Computed values

PBEsol predicts that BaCoNiAs2 (I-4m2) has a bulk modulus B of 76 GPa.